Calculated properties

SrCaNi2O4 (I4/mmm, #139) by r²SCAN (remark: the magnetic order is undecided) → net magnetic moment μ 0.2 μB per atom
C12H7CuF5N (P-1, #2) by r²SCAN+rVV10 → E_hull 388 meV atom⁻¹, atomisation energy per atom 5.05 eV atom⁻¹, theoretical density 1.99 g/cm³
hexagonal BN (0001)/Mg3Sb2 (01-11) heterojunction, coincidence cell 3 by r²SCAN+rVV10 with HSE06 band edges → valence band offset (BN relative to Mg3Sb2) -1.50 eV, conduction band offset (BN relative to Mg3Sb2) 3.50 eV
Cu9Al3Ge (P63/m) by r²SCAN → ΔEf -0.1 eV atom⁻¹
UBiTe (P4/nmm), +2% biaxial strain in the (001) plane by HISS → calculated band gap 0.0 eV
NbZnGa(100) (P4/nmm, #129), 9.2 Å film by HISS → density of states within about 0.2 eV of the Fermi energy 0.435 states/eV per atom
Hg2CdTe3 (Imm2, #44) by r²SCAN+rVV10 → shear modulus G 13 GPa, Young's modulus 36 GPa
NaSrP (P-62m, #189) by r²SCAN and r²SCAN+rVV10 → no 2.593, refractive index nc (E ∥ c) 2.582
Ba2IrPtIn4 (Amm2, #38), +2% uniaxial strain along [010], other dimensions held by vdW-DF-C09 (remark: doubtful) → density of states within about 0.2 eV of the Fermi energy 0.420 states/eV per atom
Ba2PtNi3 (R-3m), +2% uniaxial strain along [0001] by PET-OMat-S (machine-learned potential) → E(ε) − E(0) 2.109 meV atom⁻¹, tension-positive uniaxial stress 1.719 GPa
Ca2MgSbAs (Cmc2_1, #36), at 300 K by r²SCAN+rVV10 → median free path of the heat carriers 32 nm, κ-weighted median phonon speed 2.3 km/s, median relaxation time of heat-carrying phonons 12 ps
Mn3Fe2Nb(PO4)6 (P1, #1) by r²SCAN+U → E_hull 65 meV atom⁻¹, theoretical density 3.48 g/cm³
bixbyite yttrium(III) oxide, Co(i) migration, +1 charge state, unpaired electrons: 2 by HSE06 → ΔEm for 3D migration 1.13 eV
CaMg4Rh (Pmma, #51) by r²SCAN → Vzz at the Ca nucleus 1.83 ×10²¹ V/m², Ca quadrupolar asymmetry parameter ηQ 0.58, Ca quadrupolar coupling constant CQ (absolute value) 1.80 MHz, highest ν_NQR(Ca) 0.373 MHz, Vzz at the Rh nucleus -2.88 ×10²¹ V/m², Rh quadrupolar asymmetry parameter ηQ 0.13
In3Ga3P4Sb2 (P1, #1), neutral Sb self-interstitial, 36-atom cell, from the pure elements by LDA (remark: doubtful: it includes the strain energy of another functional's geometry) → E_f 1.4 eV
ZrNbAl6 (P4/mmm) by r²SCAN → bulk modulus 122 GPa
BaCuN(001) (C2/c, #15), terminated by a half-occupied layer of Ba, with Ba and N beneath by r²SCAN → surface formation energy 0.7 J/m^2
MgCdSi2P4 (I-4, #82), P vacancy, in the growth that favours it most by r²SCAN with HSE06 band edges → formation energy in the -3 charge state with the Fermi level at the valence band maximum 9.22 eV
BaPtSn4 (Cmcm) by r²SCAN → unscreened Drude plasma frequency ħω_p 4.54 eV, lowest bare plasma energy over all polarisations 4.31 eV, energy of the lowest plasmon mode 12.21 eV, quasi-static Q_LSPR (−ε1/ε2) at 633 nm 0.51, solar absorptance at zero transmittance 33 %, daylight transmission at 10 nm thickness 23 %
PrRu3B2 (P6/mmm, #191) by r²SCAN → Vzz at the Ru nucleus 6.41 ×10²¹ V/m², Ru quadrupolar asymmetry parameter ηQ 0.99, Ru quadrupolar coupling constant CQ (absolute value) 71.2 MHz, highest ν_NQR(Ru) 18.9 MHz, Vzz at the B nucleus -0.13 ×10²¹ V/m², B quadrupolar asymmetry parameter ηQ 0.00
Y4SnGe2 (I-42d, #122), 119Sn Mössbauer parameters by r²SCAN → isomer shift (IS) at the Sn site relative to CaSnO3 or SnO2 1.83 mm/s, Sn Mössbauer ΔEQ -0.64 mm/s, Vzz at the Sn nucleus 7.75 ×10²¹ V/m², Sn quadrupolar asymmetry parameter ηQ 0.00
thallium tetrachloroaurate (TlAuCl4) (C2/c, #15) by r²SCAN+rVV10 → mean on-site force constant Φii of Tl 21 N/m, mean on-site force constant Φii of Au 306 N/m, mean on-site force constant Φii of Cl 93 N/m
sigma-nickel diphosphate(010) by r²SCAN+U → surface formation energy 0.8 J/m^2
Ti3ZnO (Cmcm, #63) by r²SCAN → product of resistivity and electron mean free path along the least favourable axis 34.8 ×10⁻¹⁶ Ω m²
NaHg3 (P63/mmc) by r²SCAN → theoretical density 10.64 g/cm³, energy above the lowest-energy combination of other phases -7 meV atom⁻¹, atomisation energy per atom 0.84 eV atom⁻¹, N(EF) 0.30 per eV per atom
KCrO2 (R-3m), at 600 K by r²SCAN+U → wavenumber below which vibrational modes carry 50% of the heat current 147 cm^-1, wavenumber below which vibrational modes carry 90% of the heat current 298 cm^-1
BaSnF6 (11-20)/Sb2TeSe2 (0001) heterojunction by r²SCAN+rVV10 with HSE06 band edges → valence band offset (BaSnF6 relative to Sb2TeSe2) -6.05 eV, conduction band offset (BaSnF6 relative to Sb2TeSe2) 1.19 eV
Mg2CrO2(BO3) (Pbam, #55) by HSE06 → magnitude of the largest Cr magnetic moment within atomic spheres 2.44 μ_B
GdIn17SnSe8S9 (P3m1, #156) by r²SCAN+rVV10 → average volume per atom 31 Å³ per atom
Cd2BiPS6 (Cmc2_1, #36) by B3LYP → calculated band gap 2.4 eV
Ba3Pd4Sn4 (Immm, #71) by r²SCAN → real dielectric function ε1(633 nm) -8.0, ε″(633 nm) 11
CoNiGe (Pnma) by r²SCAN → Co 3d partial density of states at the Fermi level per eV per Co atom 0.77, Ni 3d partial density of states at the Fermi level per eV per Ni atom 0.61, Ge 4s partial density of states at the Fermi level per eV per Ge atom 0.020, Ge 4p partial density of states at the Fermi level per eV per Ge atom 0.17